Computed values

BaAgScS3 (P21/m), holes | HSE06 + SOC | maximum PF/τ at 300 K 5.7 ×10¹⁰ W/(m K² s) | maximum PF/τ at 600 K 13 ×10¹⁰ W/(m K² s) | maximum PF/τ at 900 K 18 ×10¹⁰ W/(m K² s)
Ba₂LaC₃O₉F (P2₁/m, no. 11), p-type conduction | r2SCAN + SOC | maximum PF/τ at 300 K 4.6 ×10¹⁰ W/(m K² s) | maximum PF/τ at 600 K 8.0 ×10¹⁰ W/(m K² s) | maximum PF/τ at 900 K 11 ×10¹⁰ W/(m K² s)